Calculated properties

SevenNet-0 (machine-learned potential) run on AlMnRuTa (F-43m) finished: unit cell volume (16 atoms) = 227.3 Å³, volume per atom = 14.21 Å³
DFT-PBE run on Hf2Se6Zr (P-3m1) finished: cell volume V = 212.2 Å³, number of atoms in the cell = 9
r²SCAN+rVV10 run on Pd2AsSe3 (P21) finished: unit cell volume (Z = 2) = 234.1 Å³
DFT (LDA) run on NaI (Fm-3m) finished: cell volume V (Z = 4) = 244.1 Å³, volume per atom = 30.51 Å³
MS1 run on Al3As3GaSb (Pmm2) (remark: doubtful: the cell isn't fully relaxed) finished: conventional cell volume = 198.3 Å³, number of formula units Z = 1
DFT (r2SCAN) run on Co3LiO4 (Pmn21) finished: volume of the unit cell = 175.7 Å³, number of formula units Z = 2, volume per atom = 10.98 Å³
hybrid DFT (HSE06) run on Cd3HgS7Zn3 (R3m) finished: cell volume (hexagonal axes, Z = 3) = 971.6 Å³
DFT-PBEsol run on CuPt-ordered AsGa2P finished: unit cell volume (hexagonal axes) = 256.4 Å³, number of formula units Z = 3